Simulation summary

| Compound | Symmetry | Theory | Result |
|---|---|---|---|
| Fe2PtCl8 | C2/m | r2SCAN+U+rVV10 | unit cell volume (Z = 2) 578.8 Å³ |
| C5H4N2O2 | P21/m | rVV10 | volume of the conventional unit cell (26 atoms) 250.0 Å³ |
| K2PdCl4 | I4/mmm | r2SCAN+rVV10 | cell volume (Z = 2) 393.1 Å³ |
| TaZrSi | Fmmm | r2SCAN | unit cell volume 417.4 Å³; number of formula units Z 8 |
| TiZrPb<sub>2</sub>O<sub>6</sub> | P4/mmm | r2SCAN+rVV10 | volume of the conventional unit cell (10 atoms) 131.5 Å³; volume per atom 13.15 Å³ |
| AlRu<sub>2</sub>Ta | P4/mmm | PBEsol | conventional cell volume (Z = 1) 57.49 Å³ |
| NbZr<sub>2</sub>N<sub>3</sub> | P-3m1 | SevenNet-0 (machine-learned potential) | unit cell volume 71.38 Å³; number of atoms in the cell 6 |
| La2YbScO6 | P21/c | r2SCAN | unit cell volume 280.8 Å³; number of formula units Z 2; volume per atom 14.04 Å³ |